| Compound | Space group | Case | Functional | Remark | Result | experimental value |
|---|---|---|---|---|---|---|
| Al$_2$S$_3$ | Cc, no. 9 | - | DFT (r2SCAN) | - | average distance from S to its 2 nearest neighbors 2.257 Å | - |
| orthorhombic tridymite (SiO$_2$) | C222$_1$, no. 20 | shear strain of +5.4% between the [001] and [100] directions | GLLB-SC | - | electron effective mass m* 0.60 m₀ | SiO2 (amorphous): electron mass = 0.5 m_e (film, tunnelling effective mass, thermally grown thin oxide, Fowler-Nordheim tunnelling) |
| C$_{12}$H$_{12}$IN$_3$O | P$\bar{1}$, no. 2 | - | r²SCAN+rVV10 shifted to the HSE06 gap | - | zero-frequency electronic refractive index 1.82; high-frequency dielectric constant ε$_∞$ 3.29; index of refraction at 589 nm 1.87; Δn(λ → ∞) 0.268; birefringence (λ = 589 nm) 0.312; V-number 21 | - |
| Ba$_2$MgGa$_2$P$_4$ | C2/m, no. 12 | - | DFT (r2SCAN) | without LO-TO splitting | highest phonon wavenumber at q = 0 (without LO–TO splitting) 351 cm^-1 | - |
| BaRh3Ge6 | Cmcm | - | DFT (r2SCAN) | - | density of states at the Fermi energy 0.34 per eV per atom | - |
| K$_2$NaNbO$_4$ | I$\bar{4}$, no. 82 | - | DFT (r2SCAN) | - | ab-plane effective electron mass 0.66 m₀; effective electron mass in the c direction 0.76 m₀ | - |
| NbW7 | P4/mmm | - | DFT (r2SCAN) | metallic, and in good metals electrons carry most of the heat | electronic thermal conductivity LσT at 300 K (Wiedemann–Franz) 130 W/m·K; B/G ratio 2.07; longitudinal wave velocity 5.27 km/s; transverse speed of sound 2.86 km/s; average sound velocity 3.19 km/s; θ$_D$ 376 K; κ$_L$,min 0.96 W/m·K | - |
| Zn$_2$SnGeAs$_4$ | I$\bar{4}$, no. 82 | - | DFT (r2SCAN) | - | r.m.s. amplitude of thermal vibration of As along the c-axis at T = 298 K 0.092 Å; √⟨u_⊥c²⟩ of As at 298 K 0.092 Å | - |
| Ca3AlSi3 | C2/m | - | DFT (r2SCAN) | - | bare conduction-electron plasma energy E$_p$ 1.62 eV; smallest eigenvalue of the unscreened plasma frequency tensor 1.30 eV; energy of the lowest plasmon mode 13.88 eV; total solar absorptance of an opaque surface 54 %; light transmittance τ$_v$ of a 10 nm layer 27 %; width of the energy range where the principal components of Re ε differ in sign 0.00 eV | - |
| CaNi4S2O6 | P-3m1 | - | hybrid DFT (HSE06) | - | net magnetization 0.15 μB/atom | - |
| GeSn$_3$ | Cmme, no. 67 | - | SOGGA | - | D(E) averaged from about 0.4 eV below to about 0.4 eV above E$_F$ 0.170 states/eV per atom | - |
| Er$_6$CoBr$_{10}$ | P$\bar{1}$, no. 2 | - | r²SCAN+rVV10 | - | bulk modulus 25 GPa | - |
| SrCaMg | P$\bar{1}$, no. 2 | - | DFT (r2SCAN) | - | volume per atom 40.8 Å3/atom | - |
| CsCl-type SrCd | - | - | DFT (r2SCAN) | - | R at λ = 450 nm 59 %; R at λ = 550 nm 60 %; R at λ = 633 nm 58 %; R at λ = 650 nm 57 % | - |
| MoMnCo4 | F-43m | - | DFT (r2SCAN) | - | plasma frequency 3.15 eV; Fermi velocity v$_F$ (rms) 2.20 ×10⁵ m/s; resistivity–mean free path product (ρλ) 12.5 ×10⁻¹⁶ Ω m²; spin polarisation of the current 44 % | - |
| Sm2Mn3Cu9P7 | P-6 | - | DFT (r2SCAN) | - | electron occupation of the 3p subshell per phosphorus atom 4.2; occupied P 3p band center relative to the Fermi level -4.67 eV | - |
| CaMg$_2$Cu$_2$Si$_2$ | R$\bar{3}$m, no. 166 | - | DFT (r2SCAN) | - | imaginary dielectric function ε$_2$ (interband only) at 0.5 eV 6.2; imaginary dielectric function ε$_2$ (interband only) at 0.75 eV 2.0; imaginary dielectric function ε$_2$ (interband only) at 1 eV 0.93; imaginary dielectric function ε$_2$ (interband only) at 1.25 eV 4.1; imaginary dielectric function ε$_2$ (interband only) at 1.5 eV 13; imaginary dielectric function ε$_2$ (interband only) at 2 eV 13 | - |
| Pd2In2Sn | Pmmn | - | DFT (r2SCAN) | - | bare conduction-electron plasma energy E$_p$ 5.84 eV; smallest eigenvalue of the unscreened plasma frequency tensor 4.69 eV; energy of the lowest plasmon mode 12.32 eV; −Re(ε)/Im(ε) at a wavelength of 633 nm 0.49; total solar absorptance of an opaque surface 32 %; light transmittance τ$_v$ of a 10 nm layer 23 % | - |
| Sr2Rh2Sn3 | C2/m | - | DFT (r2SCAN) | - | real permittivity ε′ at 633 nm 2.5; imaginary dielectric function ε$_2$(633 nm) 14 | - |
| SrCa$_3$Sn$_2$ | Pmc2$_1$, no. 26 | (010) surface plane, outermost layer Ca, subsurface Sn | DFT (r2SCAN) | - | mean in-plane tensile surface stress -0.3 N/m | - |
| SiBPN$_4$ | R3, no. 146 | - | DFT (r2SCAN) | - | bulk modulus 222 GPa | - |
| LaOBr | P4/nmm, no. 129 | - | DFT (r2SCAN) | - | average on-site IFC (La) 177 N/m; average on-site IFC (O) 135 N/m; average on-site IFC (Br) 51 N/m | - |
| Ba6AgAs | P-31c | - | DFT (r2SCAN) | - | zz component of the Ba electric-field-gradient tensor in its principal axis system -13.4 ×10²¹ V/m²; magnitude of e²qQ/h at the Ba site 76.2 MHz; frequency of the uppermost Ba NQR line 38.3 MHz | - |
| MgFe$_6$As$_4$ | P$\bar{6}$m2, no. 187 | - | DFT (r2SCAN) | - | net magnetization 0.01 μB/atom | - |